DFT results

With DFT-LDA, we obtain for La1 Ni1 Sb1 [P6_3/mmc] a volume of the unit cell (Z = 2) of 134.7 Å³.
With DFT (PBEsol), we obtain for Cl6 Na2 Pb1 Sr1 [R3] a volume of the unit cell (hexagonal axes, 30 atoms) of 844.6 Å³.
With DFT (PBEsol), we obtain for Bi3 Lu4 P1 [Pm-3m] a volume of the unit cell (Z = 1) of 213.9 Å³.
Calculations on O2 Se1 Sr3 [P-3m1] with WC yield a volume of the unit cell (Z = 1) of 123.8 Å³.